| Crystal | Symmetry | Method | Result |
|---|---|---|---|
| rhombohedral Na4KH5 | R-3m | r²SCAN+SOC | unit cell volume (hexagonal axes) 460.1 Å³; number of formula units Z 3 |
| hexagonal La2O2S | - | MACE-MPA-0 (machine-learned potential) | unit cell volume 99.53 Å³; number of formula units Z 1; volume per atom 19.91 Å³ |
| Zn3Ga2Cr12S24 | I-4m2 | r²SCAN | unit cell volume (82 atoms) 1493 Å³ |
| NaCa3Bi2H | Immm | PBEsol | unit cell volume 364.0 Å³; number of formula units Z 2 |
| rhombohedral LiLa2FeO6 | R-3 | r²SCAN | unit cell volume (hexagonal axes) 336.6 Å³; number of atoms in the cell 30 |
| monoclinic Co2SnAs | P2_1/c | r²SCAN+rVV10 | unit cell volume 230.1 Å³; number of atoms in the cell 16 |
| Cs2BaEuCl6 | Fm-3m | r²SCAN | unit cell volume 1564 Å³; number of formula units Z 4 |
| tetragonal ordered GaP0.5Sb0.5 | P-4m2 | LDA | unit cell volume (8 atoms) 187.8 Å³; volume per atom 23.48 Å³ |
| SrCdAsF | P4/nmm | PBEsol | unit cell volume 164.0 Å³; number of atoms in the cell 8 |
| monoclinic PtO2(NO2)(NO3) | P2_1/c | r²SCAN+rVV10 | unit cell volume (40 atoms) 480.0 Å³ |
| LaGeBO5 | P31 | r²SCAN | unit cell volume 292.6 Å³; number of formula units Z 3 |
| RbYTe2 | P63/mmc | r²SCAN | unit cell volume (8 atoms) 300.8 Å³; volume per atom 37.60 Å³ |
| trigonal HfW2Se8 | P-3m1 | PET-OMAD-S+D3(BJ) (machine-learned potential) | unit cell volume (11 atoms) 286.8 Å³ |
| Na3CrF6 | R-3 | r²SCAN+U | unit cell volume (hexagonal axes) 378.3 Å³; number of formula units Z 3 |
| La2Au2S5O | P1 | PBEsol | unit cell volume 219.4 Å³; number of formula units Z 1; volume per atom 21.94 Å³ |
| monoclinic ordered CdGe0.5Si0.5N2 | P2_1 | PET-OMAD-S (machine-learned potential) | unit cell volume (16 atoms) 198.8 Å³ |
| Sr2Pt12Ge7 | P-6 | r²SCAN | unit cell volume 361.0 Å³; number of atoms in the cell 21 |
| hexagonal BaPtSb | P-6m2 | PBE | unit cell volume (Z = 1) 92.97 Å³; volume per atom 30.99 Å³ |
| monoclinic MgV3O8 | C2/m | SevenNet-0 (machine-learned potential) | unit cell volume 303.1 Å³; number of atoms in the cell 24 |
| tetragonal LaNi2SnSb | P4/nmm | r²SCAN | unit cell volume (10 atoms) 200.8 Å³ |
| rhombohedral BaRa2In3Si3H3 | R3 | r²SCAN | unit cell volume (hexagonal axes) 878.2 Å³; number of formula units Z 3 |
| bcc Cs | - | AM05 | unit cell volume (2 atoms) 235.7 Å³ |
| hexagonal ordered In0.5Ga0.5S0.5Se0.5 | P-6m2 | PET-OMat-S+D3(BJ) (machine-learned potential) | unit cell volume (8 atoms) 202.2 Å³ |
| tetragonal InGaTe5 | I-4 | PET-OMat-S (machine-learned potential) | unit cell volume 500.2 Å³; number of formula units Z 2 |